Computed values

Compound, Space group, Functional, Remark, Result
AlGaAsSb, Pmc21, PET-OMAD-S (machine-learned potential), -, unit-cell volume 205.7 Å³; number of formula units Z 2
MoV2S6, P3m1, r²SCAN+rVV10, -, unit-cell volume 160.1 Å³; number of atoms in the cell 9
BiScBa2N6, P4/mmm, DFT-r2SCAN, -, unit-cell volume 161.4 Å³; number of atoms in the cell 10
LiVF6, R-3, DFT-r2SCAN, -, "unit-cell volume (hexagonal axes, 24 atoms) 288.5 Å³"
ZrSiC2, P-4m2, SevenNet-0 (machine-learned potential), doubtful: it relaxed to a cell whose proportions differ from the given one's by over 8%, unit-cell volume (4 atoms) 52.50 Å³
Zn3Pd, I4/mmm, DFT-r2SCAN, -, unit-cell volume (8 atoms) 111.0 Å³
Mn3FeNi12, P4/mmm, DFT-r2SCAN, -, unit-cell volume 177.4 Å³; number of atoms in the cell 16
CrCdGaF6, P312, LDA+U, doubtful: it relaxed to a cell whose proportions differ from the given one's by over 8%, unit-cell volume (9 atoms) 130.2 Å³; volume per atom 14.46 Å³
divanadium trisulfide, R-3c, PET-OMAD-S (machine-learned potential), -, unit-cell volume (hexagonal axes) 445.5 Å³; number of atoms in the cell 30
Ni4TiHf, F-43m, DFT-PBEsol, -, unit-cell volume 304.6 Å³; number of atoms in the cell 24
A15 PtMo3, -, PET-OMAD-S (machine-learned potential), -, unit-cell volume (8 atoms) 121.7 Å³
CuNb3, Pm-3m, DFT-PBEsol, -, unit-cell volume 64.32 Å³; number of formula units Z 1
MnAu2Sn6, Immm, DFT-PBEsol, -, unit-cell volume 423.2 Å³; number of atoms in the cell 18; volume per atom 23.51 Å³
LaCaBa2Sb2, P-4m2, r²SCAN-L, -, unit-cell volume (Z = 1) 228.7 Å³
CsLi2Cd2F7, Imm2, DFT-r2SCAN, -, unit-cell volume 345.1 Å³; number of formula units Z 2
MgCd3Zn3Se7, R3m, DFT-r2SCAN, -, unit-cell volume (hexagonal axes) 1083 Å³; number of formula units Z 3
PtPdLa2Si4, Amm2, MACE-MPA-0 (machine-learned potential), -, unit-cell volume 318.7 Å³; number of formula units Z 2; volume per atom 19.92 Å³
B1 lutetium monosulfide, -, PBE+D3(BJ), -, unit-cell volume (8 atoms) 149.0 Å³; volume per atom 18.62 Å³
AgSr, R-3m, r²SCAN+SOC, -, "unit-cell volume (hexagonal axes, Z = 6) 440.2 Å³; volume per atom 36.68 Å³"
AlPt4Ti, F-43m, DFT-PBEsol, -, unit-cell volume 390.1 Å³; number of atoms in the cell 24; volume per atom 16.26 Å³
Nb3Ir, Pm-3n, SCAN+rVV10, -, unit-cell volume (8 atoms) 133.7 Å³
Ni12GaTe20Cl3, C2/m, r²SCAN+rVV10, -, unit-cell volume 3432 Å³; number of formula units Z 4; volume per atom 23.83 Å³
ZnCd2MgS4, P3m1, DFT-PBEsol, -, unit-cell volume (16 atoms) 364.9 Å³
BaZn2B2O6, P-1, DFT-r2SCAN, -, unit-cell volume (11 atoms) 147.7 Å³